DFT results

compound	symmetry	method	result
rock-salt titanium carbide	-	PET-OMAD-S (machine-learned potential)	volume of the unit cell 79.13 Å³; number of formula units Z 4
bcc gold	-	EAM (force field)	volume of the unit cell 33.44 Å³; number of atoms in the cell 2
CsNaCaI3Br	Cmc2_1	DFT (r2SCAN)	volume of the unit cell (28 atoms) 1151 Å³; volume per atom 41.11 Å³
ordered GaTe0.5Se0.25S0.25	R3m	PET-MAD-S 1.6+D3(BJ) (machine-learned potential)	volume of the unit cell (hexagonal axes) 633.9 Å³; number of atoms in the cell 24
Y2SiTe	R-3m	r2SCAN+rVV10	volume of the unit cell (hexagonal axes) 327.1 Å³; number of formula units Z 3; volume per atom 27.26 Å³
yttrium tantalate	P2_1	DFT (r2SCAN)	volume of the unit cell (Z = 2) 142.7 Å³; volume per atom 11.89 Å³
ordered Zr0.75Ti0.25TaSi	Amm2	r2SCAN+SOC	volume of the unit cell (24 atoms) 426.6 Å³
SrNbO3	P4/mbm	SevenNet-l3i5 (machine-learned potential)	volume of the unit cell (10 atoms) 136.3 Å³
Hg2Zn3S4Se	I-4m2	hybrid DFT (HSE06)	volume of the unit cell 457.0 Å³; number of formula units Z 2
NaSr4GaAs2Te3	P2_1/c	r2SCANh	volume of the unit cell (Z = 4) 1402 Å³; volume per atom 31.87 Å³
Sc2OI3	C2/m	r2SCAN+rVV10	volume of the unit cell 693.6 Å³; number of atoms in the cell 24; volume per atom 28.90 Å³
AgAu2VSe4	P-42m	SCAN+rVV10	volume of the unit cell 208.4 Å³; number of formula units Z 1